First-principles data

According to hybrid DFT (HSE06), Fe on Al's site in amorphous AlN (remark: this method failed its lab check in oxides; a learned potential made the glass) has a site-to-site standard deviation of the ε(0/-1) transition level relative to the valence band maximum of 0.61 eV.

According to hybrid DFT (HSE06), a Tl_In center in a-InGaZnO4 (remark: this method failed its lab check; a learned potential made the glass; the carrier often lies away from the defect) has a site-to-site standard deviation of the ε(+1/0) transition level relative to the valence band maximum of 0.19 eV.

According to hybrid DFT (HSE06), a F_O center in a-Al2MgO4 (remark: this method failed its lab check; a learned potential made the glass; often metastable) has a site-to-site standard deviation of the ε(+1/0) transition level relative to the valence band maximum of 0.19 eV.

At the hybrid DFT (HSE06) level, a Cl_O center in a-Y2O3 (remark: this method failed its lab check; a learned potential made the glass; the carrier often lies away from the defect) shows a site-to-site standard deviation of the ε(+1/0) transition level relative to the valence band maximum of 0.40 eV, a site-to-site standard deviation of the ε(0/-1) transition level relative to the valence band maximum of 0.24 eV and a site-to-site standard deviation of the ε(+1/-1) transition level relative to the valence band maximum of 0.30 eV.

According to hybrid DFT (HSE06), a Na_i center in a-ZrSiO4 (remark: this method failed its lab check; a learned potential made the glass; the carrier often lies away from the defect) has a site-to-site standard deviation of the ε(+1/0) transition level relative to the valence band maximum of 0.22 eV.

According to hybrid DFT (HSE06), Bi on Ti's site in amorphous TiO2 (remark: this method failed its lab check; a learned potential made the glass; the carrier often lies away from the defect) has a site-to-site standard deviation of the ε(-1/-2) transition level relative to the valence band maximum of 0.10 eV.

At the hybrid DFT (HSE06) level, a K_i center in a-Al2O3 (remark: this method failed its lab check; a learned potential made the glass; the carrier often lies away from the defect) shows a site-to-site standard deviation of the ε(+1/0) transition level relative to the valence band maximum of 0.18 eV.

According to hybrid DFT (HSE06), P on Al's site in amorphous HfAl2O5 (remark: this method failed its lab check; a learned potential made the glass) has a site-to-site standard deviation of the ε(+2/+1) transition level relative to the valence band maximum of 0.31 eV, a site-to-site standard deviation of the ε(+1/0) transition level relative to the valence band maximum of 0.36 eV, a site-to-site standard deviation of the ε(0/-1) transition level relative to the valence band maximum of 0.33 eV and a site-to-site standard deviation of the ε(+2/0) transition level relative to the valence band maximum of 0.19 eV.